Simulation summary

With PET-OMAD-S (machine-learned potential), we obtain for Sn3Ge2Si in Cm, no. 8 a unit cell volume of 334.3 Å³, a number of formula units Z of 2 and a volume per atom of 27.86 Å³.
Calculations on Nb2SnS3Se3 in P3m1, no. 156 with r²SCAN+D3(BJ) yield a unit-cell volume (9 atoms) of 196.6 Å³ and a volume per atom of 21.85 Å³.
Calculations on TiPdSi in Pnma, no. 62 with r²SCAN yield a conventional cell volume of 176.4 Å³ and a number of atoms in the cell of 12.
Calculations on Ba3Ir2NbO9 in P63/mmc, no. 194 with r²SCAN yield a unit-cell volume of 411.9 Å³ and a number of formula units Z of 2.
With r²SCAN, we obtain for Na2GeO3 in Cmc21, no. 36 a unit cell volume (24 atoms) of 328.6 Å³ and a volume per atom of 13.69 Å³.
Calculations on δ-HfN with PBE yield a cell volume V of 94.12 Å³, a number of formula units Z of 4 and a volume per atom of 11.77 Å³.
Calculations on ZnGaAlTeSe3 in P1, no. 1 with r²SCAN+rVV10 yield a volume of the conventional unit cell of 177.9 Å³ and a number of formula units Z of 1.
Calculations on hexagonal K3Sb with PBEsol yield a volume of the unit cell of 335.3 Å³ and a number of formula units Z of 2.
With rMS-RPBEl, we obtain for SiGe in Pmma, no. 51 a volume of the conventional unit cell of 86.31 Å³ and a number of atoms in the cell of 4.
Calculations on Pb2CdO2I2 in C2/m, no. 12 with rVV10 yield a volume of the unit cell (14 atoms) of 368.6 Å³ and a volume per atom of 26.33 Å³.
With rigid-ion Morse (force field), we obtain for BaSr2Mg3O6 in C2, no. 5 a conventional cell volume of 388.0 Å³ and a number of formula units Z of 2.
With PET-OMAD-S (machine-learned potential), we obtain for TaNbP2 in Pm a cell volume V (12 atoms) of 210.1 Å³.
Calculations on AgWO3(OH)·H2O in P21 with r²SCAN yield a cell volume V of 210.6 Å³, a number of atoms in the cell of 20 and a volume per atom of 10.53 Å³.
With r²SCAN, we obtain for Co4Ga3Al in R-3m, no. 166 a unit-cell volume (hexagonal axes, 24 atoms) of 274.4 Å³.
With r²SCAN+rVV10, we obtain for NaLuSc2In2Se6 in Cmcm a unit cell volume of 1201 Å³ and a number of formula units Z of 4.
Calculations on Ta4AuSiC2 in P-6m2, no. 187 with LDA yield a volume of the unit cell of 110.9 Å³ and a number of atoms in the cell of 8.
Calculations on Mg4Au3Zn in P4/mmm with r²SCAN yield a cell volume V (Z = 1) of 139.4 Å³.
With LDA, we obtain for Hg5S3Te2 in I-4m2 a conventional cell volume of 563.7 Å³ and a number of formula units Z of 2.
Calculations on WIr3 in Pm-3m, no. 221 with MACE-MPA-0 (machine-learned potential) yield a volume of the conventional unit cell (4 atoms) of 58.68 Å³ and a volume per atom of 14.67 Å³.
Calculations on NiCuZn2 in P4/mmm with r²SCAN yield a conventional cell volume of 48.16 Å³ and a number of atoms in the cell of 4.
Calculations on In3GaTeSe3 in Pm with r²SCAN+D3(BJ) yield a unit-cell volume of 238.0 Å³ and a number of formula units Z of 1.
Calculations on fluorite-type SrCl2 in Fm-3m, no. 225 with PET-OMAD-S (machine-learned potential) yield a unit cell volume of 329.6 Å³, a number of atoms in the cell of 12 and a volume per atom of 27.47 Å³.
With HSE06, we obtain for MnZn2As2 in Pmmn, no. 59 a unit-cell volume (10 atoms) of 208.8 Å³.
Calculations on Mg3Zn3SeO5 in R32, no. 155 with r²SCAN yield a cell volume V (hexagonal axes, Z = 3) of 469.3 Å³.